DFT results

| Formula | Space group | Case | Functional | Remark | Result | measured |
|---|---|---|---|---|---|---|
| AgSb2TeS3 | R-3m | - | r²SCAN+rVV10 | - | resistivity times mean free path along worst axis 65.4 ×10⁻¹⁶ Ω m² | - |
| La3RuAl3Si2 | P-62m | - | DFT-r2SCAN | - | interband ε2 (3 eV) 22; interband ε2 (5 eV) 7.9 | - |
| Rb2Au2TiS4 | P42/mcm | - | r²SCAN+rVV10 | - | mean Bader charge (Rb) 0.83 e; mean Bader charge (Au) 0.03 e; mean Bader charge (Ti) 1.72 e; mean Bader charge (S) -0.86 e | - |
| MoRu3Si2 | P4/mmm | - | rSCAN | - | formation energy -0.5 eV/atom | - |
| ZrNiGe | P-62m | - | DFT-r2SCAN | - | bulk modulus 155 GPa | - |
| CaCuAu11 | C2/m | - | DFT-r2SCAN | - | resistivity times mean free path along worst axis 19.5 ×10⁻¹⁶ Ω m² | - |
| CaSi | Pnma | - | DFT-r2SCAN | - | field gradient Vzz (Ca) 1.53 ×10²¹ V/m²; field gradient's asymmetry (Ca) 0.27; quadrupole coupling size (Ca) 1.51 MHz; highest NQR line (Ca) 0.320 MHz; field gradient Vzz (Si) -2.94 ×10²¹ V/m²; field gradient's asymmetry (Si) 0.90 | - |
| C18H8BrClF2O3 | P-1 | - | r²SCAN+rVV10 | - | mean Bader charge (C) 0.24 e; mean Bader charge (H) 0.09 e; mean Bader charge (O) -1.13 e; mean Bader charge (Br) -0.08 e; mean Bader charge (Cl) -0.22 e; mean Bader charge (F) -0.67 e | - |
| Tb3CuSiSe7 | P63 | Se vacancy defect (VSe), Wyckoff site 6c, atomic coordinates 0.1, 0.58, 0.74 | r²SCAN with HSE06 band edges | further charges may be stable | zero phonon line (electron capture at charge +2) 1.21 eV; relaxation energy (electron capture at charge +2) 0.87 eV; mean phonon energy (electron capture at charge +2) 6 meV; lower bound on the Huang Rhys factor (electron capture at charge +2) 151.8; classical barrier to nonradiative capture (electron capture at charge +2) 0.03 eV | - |
| MnPdTe4 | C2/m | (010) surface, 8.0 Å film | DFT-PBEsol | - | surface energy 0.7 J/m2 | - |
| Tl2InGaSe4 | I-4 | - | r²SCAN shifted to the HSE06 gap + SOC | - | theoretical onset above band gap 0.29 eV; onset of direct absorption at 10 per μm 2.62 eV; direct absorption at 589 nm 0.00 per μm; efficiency of an ideal solar cell 0.5 μm thick by direct absorption 13.7 % | - |
| Be2GeSiP4 | I-4 | Si vacancy | r²SCAN with HSE06 band edges | - | unpaired electrons (charge +2) 0.00; unpaired electrons (charge +1) 1; unpaired electrons (charge 0) 0.00 | - |
| Ra3In4O9 | R-3m | - | DFT-r2SCAN | - | theoretical band gap 2.0 eV | - |
| NaNd2OsO6 | P21/c | (010) surface, ending in O over O, from the bulk band edges | DFT-r2SCAN | 4f levels left out | surface electron affinity 3.6 eV | - |
| 2H-ZnSe | - | biaxially strained by +1% in the (11-20) plane | G0W0+BSE | - | refractive index at 589 nm with excitons 2.702 | unstrained ZnSe (F-43m): refractive index 2.4 (mean value) |
| La4Sc | I4/m | - | PET-MAD-S 1.6 (machine-learned potential) | doubtful: it relaxed to a cell whose proportions differ from the given one's by over 8% | volume 34 Å³/atom | - |
| WSnSeS3 | - | two-dimensional (2D) nanosheet, fixed WReSeS3 cell | SOGGA | - | density of states within about 0.2 eV of the Fermi level 0.457 states/eV per atom | - |
| DyTiSi | P4/nmm | - | DFT-r2SCAN | - | net moment without 4f moments 0.20 μB per formula unit; magnetisation without 4f moments 0.038 T; spin polarisation at Fermi level percent without 4f moments 21 | - |
| Mg2ZnSnF8 | Cmmm | - | DFT-r2SCAN | - | energy above hull 103 meV/atom; cohesive energy 4.33 eV/atom; density 4.13 g/cm³; formation energy with spin-orbit coupling -3.061 eV/atom | - |
| Yb(SeO3)Cl | Pnma | - | DFT-r2SCAN | - | density 5.18 g/cm³ | - |
| KMg(NH)(NH2) | Pnma | - | DFT-r2SCAN | - | theoretical least direct gap 2.34 eV | - |
| Fe3O2F4 | C2/m | - | r²SCAN+U | - | volume 11 Å³/atom | - |
| BaMg2AgZn | I4mm | - | DFT-PBEsol | - | bulk modulus 38 GPa | - |
| RbTiSe2S | P-1 | - | r²SCAN+rVV10 | - | theoretical least direct gap 0.79 eV | - |